Simulation summary

When TaSmO4 (C2/c) is measured, the density is 8.55 g/cm³ (X-ray diffraction).
Q: What does DFT-r2SCAN give for M′-type TaSmO₄?
A: The density is 8.50 g/cm³ and the energy above competing phases is -67 meV/atom.

Q: What does DFT-r2SCAN give for AlCuPt₂ (space group I4/mmm, #139)?
A: The density is 14.50 g/cm³, the energy above competing phases is -51 meV/atom, the cohesive energy is 5.47 eV/atom and the states at Fermi level is 0.23 per eV per atom.

Task: estimate the r2SCAN+D4 result for S₂Cl₂ (space group Fdd2, #43).
Answer: density 1.88 g/cm³ and energy above competing phases 22 meV/atom

Task: estimate the DFT-r2SCAN result for NaTlMg2F6 (space group R3).
Answer: density 5.08 g/cm³, energy above competing phases 36 meV/atom and cohesive energy 4.44 eV/atom

Task: estimate the r2SCAN+rVV10 result for TlInTe (space group P-3m1).
Answer: density 7.64 g/cm³, cohesive energy 2.79 eV/atom and states at Fermi level 0.22 per eV per atom

Task: estimate the r2SCAN+U+rVV10 result for MoNiLiCl₆ (space group P222₁, #17).
Answer: density 3.17 g/cm³ and energy above competing phases 79 meV/atom

Task: estimate the DFT-PBE result for TiCrN₂ (space group Imm2, #44).
Answer: density 6.00 g/cm³, energy above competing phases 73 meV/atom, cohesive energy 6.03 eV/atom and states at Fermi level 0.12 per eV per atom

Task: estimate the DFT-r2SCAN result for Al₄Ru₅Ce (space group C2/m, #12).
Answer: density 8.63 g/cm³, energy above competing phases 38 meV/atom, cohesive energy 5.60 eV/atom and states at Fermi level 0.46 per eV per atom

Q: What does DFT-r2SCAN give for Heusler GaVRu₂?
A: The density is 10.06 g/cm³, the cohesive energy is 5.58 eV/atom and the states at Fermi level is 0.134 per eV per atom.

Task: estimate the DFT-PBE result for SiB₄N₅ (space group Cm, #8) (NM calculation).
Answer: density 1.97 g/cm³ and cohesive energy 6.70 eV/atom

Task: estimate the DFT-PBE result for CrLa₂O₆ (space group Fm3̄m, #225).
Answer: density 6.39 g/cm³, energy above competing phases 329 meV/atom and cohesive energy 5.99 eV/atom

When K3BP2 (monoclinic) is measured, the density is 1.802 g/cm³ (single crystal, X-ray density).
Q: What does r2SCAN+rVV10 give for K₃BP₂ (space group R3̄m, #166)?
A: The density is 1.87 g/cm³, the energy above competing phases is 23 meV/atom and the cohesive energy is 3.22 eV/atom.

Task: estimate the DFT-PBE result for W₂Fe₂O₉ (space group I4/m, #87).
Answer: density 3.51 g/cm³, energy above competing phases 33 meV/atom and cohesive energy 6.00 eV/atom

Q: What does DFT-r2SCAN give for Mo3NiC4 (space group Immm)?
A: The density is 8.46 g/cm³, the energy above competing phases is 384 meV/atom, the cohesive energy is 6.24 eV/atom and the states at Fermi level is 0.43 per eV per atom.

Task: estimate the r2SCAN+rVV10 result for NaSi₂P₅ (space group Cm, #8).
Answer: density 2.25 g/cm³, energy above competing phases 66 meV/atom, cohesive energy 3.78 eV/atom and states at Fermi level 0.17 per eV per atom

Task: estimate the DFT-PBE result for L12 FeNi3 (space group Pm-3m).
Answer: density 8.65 g/cm³, energy above competing phases -56 meV/atom, cohesive energy 4.89 eV/atom and states at Fermi level 0.80 per eV per atom